First-principles data

compound, symmetry, theory, result
Sc5In2Bi2, Cmce, r²SCAN+rVV10, Sc 3d orbital occupancy per atom 1.8; barycentre of the filled part of the Sc 3d band referenced to the Fermi energy -1.76 eV; In 5s orbital occupancy per atom 1.2; barycentre of the filled part of the In 5s band referenced to the Fermi energy -6.06 eV; In 5p orbital occupancy per atom 2.8; barycentre of the filled part of the In 5p band referenced to the Fermi energy -2.09 eV
Tl(NO3)2, P1, r²SCAN, O 2p orbital occupancy per atom 4.4; centre of gravity of the occupied O 2p states with respect to the top of the valence band -3.16 eV
ZrCr3Ge2, P63/mmc, r²SCAN, Ge 4p orbital occupancy per atom 3.1; barycentre of the filled part of the Ge 4p band referenced to the Fermi energy -3.84 eV
C4H6CdClN3O3S, P-1, r²SCAN+rVV10, N 2p orbital occupancy per atom 3.5; centre of gravity of the occupied N 2p states with respect to the top of the valence band -4.69 eV; H 1s orbital occupancy per atom 0.7; centre of gravity of the occupied H 1s states with respect to the top of the valence band -5.74 eV; S 3p orbital occupancy per atom 1.5; centre of gravity of the occupied S 3p states with respect to the top of the valence band -6.27 eV